{"formula": "tetragonal Co₄Fe₃Ge", "sg": "P4/mmm", "xc": "r²SCAN", "remark": "metallic, and in good metals electrons carry most of the heat", "B/G": 1.81, "P-wave velocity V_P [km/s]": 6.38, "transverse acoustic velocity [km/s]": 3.60, "mean sound speed [km/s]": 4.00, "θ_D [K]": 527, "minimum lattice thermal conductivity [W/(m·K)]": 1.5}
{"formula": "trigonal Bi₂Y₄S₉", "sg": "P3̄c1", "xc": "r2SCAN+rVV10", "B/G": 2.93, "P-wave velocity V_P [km/s]": 4.84, "transverse acoustic velocity [km/s]": 2.34, "mean sound speed [km/s]": 2.63, "θ_D [K]": 265, "minimum lattice thermal conductivity [W/(m·K)]": 0.61}
{"formula": "Mn2Co4AlGe", "sg": "R-3m", "xc": "r²SCAN", "remark": "metallic, and in good metals electrons carry most of the heat", "B/G": 1.76, "P-wave velocity V_P [km/s]": 6.65, "transverse acoustic velocity [km/s]": 3.78, "mean sound speed [km/s]": 4.20, "θ_D [K]": 556, "minimum lattice thermal conductivity [W/(m·K)]": 1.6}
{"formula": "rhombohedral MoCa₃O₆", "sg": "R3̄", "xc": "r²SCAN", "B/G": 2.28, "P-wave velocity V_P [km/s]": 7.04, "transverse acoustic velocity [km/s]": 3.70, "mean sound speed [km/s]": 4.14, "θ_D [K]": 514, "minimum lattice thermal conductivity [W/(m·K)]": 1.4}
{"formula": "hexagonal Cu₄Ni₃Ge₂", "sg": "P6̄2m", "xc": "r²SCAN", "remark": "metallic, and in good metals electrons carry most of the heat", "B/G": 3.16, "P-wave velocity V_P [km/s]": 5.20, "transverse acoustic velocity [km/s]": 2.45, "mean sound speed [km/s]": 2.76, "θ_D [K]": 362, "minimum lattice thermal conductivity [W/(m·K)]": 1.1}
{"formula": "rhombohedral Sc₆SeO₁₂", "sg": "R3̄", "xc": "r²SCAN", "B/G": 2.12, "P-wave velocity V_P [km/s]": 8.33, "transverse acoustic velocity [km/s]": 4.48, "mean sound speed [km/s]": 5.00, "θ_D [K]": 671, "minimum lattice thermal conductivity [W/(m·K)]": 2.0}
{"formula": "Zn", "sg": "P63/mmc", "xc": "r²SCAN", "remark": "metallic, and in good metals electrons carry most of the heat", "B/G": 1.74, "P-wave velocity V_P [km/s]": 4.07, "transverse acoustic velocity [km/s]": 2.32, "mean sound speed [km/s]": 2.58, "θ_D [K]": 313, "minimum lattice thermal conductivity [W/(m·K)]": 0.81, "experiment": "Zn (hcp, P63/mmc): transverse speed of sound 2353 m/s, or 2.353 km/s (polycrystal); Zn (phase not stated): longitudinal speed of sound 4.21 km/s (bulk (plate) velocity), Debye temperature 327 K (low-temperature limit, approximate)"}
{"formula": "tetragonal Sn₅InMg₄", "sg": "P4/mmm", "xc": "r²SCAN", "remark": "metallic, and in good metals electrons carry most of the heat", "B/G": 5.74, "P-wave velocity V_P [km/s]": 3.25, "transverse acoustic velocity [km/s]": 1.22, "mean sound speed [km/s]": 1.38, "θ_D [K]": 142, "minimum lattice thermal conductivity [W/(m·K)]": 0.38}
{"formula": "orthorhombic ZnIrNiY₂", "sg": "Imm2", "xc": "r²SCAN", "remark": "metallic, and in good metals electrons carry most of the heat", "B/G": 3.15, "P-wave velocity V_P [km/s]": 4.30, "transverse acoustic velocity [km/s]": 2.03, "mean sound speed [km/s]": 2.29, "θ_D [K]": 254, "minimum lattice thermal conductivity [W/(m·K)]": 0.65}
{"formula": "PrVO3", "sg": "P21/c", "xc": "r2SCAN+U", "B/G": 2.33, "P-wave velocity V_P [km/s]": 6.59, "transverse acoustic velocity [km/s]": 3.44, "mean sound speed [km/s]": 3.85, "θ_D [K]": 500, "minimum lattice thermal conductivity [W/(m·K)]": 1.4}
{"formula": "tetragonal Al₂IrCoFe₂Ti₂", "sg": "P4̄m2", "xc": "r²SCAN", "B/G": 1.48, "P-wave velocity V_P [km/s]": 6.99, "transverse acoustic velocity [km/s]": 4.17, "mean sound speed [km/s]": 4.61, "θ_D [K]": 591, "minimum lattice thermal conductivity [W/(m·K)]": 1.6}
{"formula": "rhombohedral IrPbK₃O₆", "sg": "R3̄c", "xc": "r²SCAN", "B/G": 1.77, "P-wave velocity V_P [km/s]": 3.97, "transverse acoustic velocity [km/s]": 2.25, "mean sound speed [km/s]": 2.50, "θ_D [K]": 294, "minimum lattice thermal conductivity [W/(m·K)]": 0.73}
{"formula": "BaNi", "sg": "R-3m", "xc": "r2SCAN+rVV10", "remark": "metallic, and in good metals electrons carry most of the heat", "B/G": 3.67, "P-wave velocity V_P [km/s]": 2.41, "transverse acoustic velocity [km/s]": 1.08, "mean sound speed [km/s]": 1.22, "θ_D [K]": 114, "minimum lattice thermal conductivity [W/(m·K)]": 0.25}
{"formula": "monoclinic Al₂Te₄O₁₁", "sg": "P2₁/c", "xc": "r²SCAN", "B/G": 1.53, "P-wave velocity V_P [km/s]": 4.87, "transverse acoustic velocity [km/s]": 2.88, "mean sound speed [km/s]": 3.19, "θ_D [K]": 391, "minimum lattice thermal conductivity [W/(m·K)]": 1.0}
{"formula": "monoclinic FeCoS₄", "sg": "P2₁/c", "xc": "r²SCAN", "B/G": 1.33, "P-wave velocity V_P [km/s]": 7.27, "transverse acoustic velocity [km/s]": 4.46, "mean sound speed [km/s]": 4.92, "θ_D [K]": 613, "minimum lattice thermal conductivity [W/(m·K)]": 1.6}
{"formula": "CaMgGeO4", "sg": "Pnma", "xc": "r²SCAN", "B/G": 1.92, "P-wave velocity V_P [km/s]": 6.90, "transverse acoustic velocity [km/s]": 3.82, "mean sound speed [km/s]": 4.26, "θ_D [K]": 542, "minimum lattice thermal conductivity [W/(m·K)]": 1.5}
{"formula": "Mn(CO3)2", "sg": "P21/c", "xc": "r2SCAN+U", "B/G": 1.31, "P-wave velocity V_P [km/s]": 5.81, "transverse acoustic velocity [km/s]": 3.58, "mean sound speed [km/s]": 3.94, "θ_D [K]": 544, "minimum lattice thermal conductivity [W/(m·K)]": 1.5}
{"formula": "tetragonal NiNd₂O₄", "sg": "I4/mmm", "xc": "r2SCAN+U", "B/G": 2.05, "P-wave velocity V_P [km/s]": 6.09, "transverse acoustic velocity [km/s]": 3.31, "mean sound speed [km/s]": 3.69, "θ_D [K]": 469, "minimum lattice thermal conductivity [W/(m·K)]": 1.3}
{"formula": "monoclinic BeZnSe₂", "sg": "Cm", "xc": "r²SCAN", "B/G": 1.81, "P-wave velocity V_P [km/s]": 5.05, "transverse acoustic velocity [km/s]": 2.85, "mean sound speed [km/s]": 3.17, "θ_D [K]": 348, "minimum lattice thermal conductivity [W/(m·K)]": 0.81}
{"formula": "monoclinic PdMg₁₁Y", "sg": "C2/m", "xc": "r²SCAN", "remark": "metallic, and in good metals electrons carry most of the heat", "B/G": 1.65, "P-wave velocity V_P [km/s]": 5.65, "transverse acoustic velocity [km/s]": 3.27, "mean sound speed [km/s]": 3.63, "θ_D [K]": 385, "minimum lattice thermal conductivity [W/(m·K)]": 0.86}
{"formula": "monoclinic W₂ScYN₆", "sg": "C2/c", "xc": "r²SCAN", "B/G": 2.36, "P-wave velocity V_P [km/s]": 5.49, "transverse acoustic velocity [km/s]": 2.86, "mean sound speed [km/s]": 3.20, "θ_D [K]": 386, "minimum lattice thermal conductivity [W/(m·K)]": 1.0}
{"formula": "tetragonal Ni₅Ti₄Sc", "sg": "P4/mmm", "xc": "r²SCAN", "remark": "metallic, and in good metals electrons carry most of the heat", "B/G": 3.12, "P-wave velocity V_P [km/s]": 5.83, "transverse acoustic velocity [km/s]": 2.76, "mean sound speed [km/s]": 3.11, "θ_D [K]": 385, "minimum lattice thermal conductivity [W/(m·K)]": 1.1}
{"formula": "orthorhombic MnBa₂TeSe₂", "sg": "Pnma", "xc": "r2SCAN+rVV10", "B/G": 1.83, "P-wave velocity V_P [km/s]": 3.58, "transverse acoustic velocity [km/s]": 2.01, "mean sound speed [km/s]": 2.24, "θ_D [K]": 210, "minimum lattice thermal conductivity [W/(m·K)]": 0.42}
{"formula": "cubic Al₅Sc₃O₁₂", "sg": "Ia3̄d", "xc": "r²SCAN", "B/G": 1.73, "P-wave velocity V_P [km/s]": 9.43, "transverse acoustic velocity [km/s]": 5.39, "mean sound speed [km/s]": 5.99, "θ_D [K]": 829, "minimum lattice thermal conductivity [W/(m·K)]": 2.4}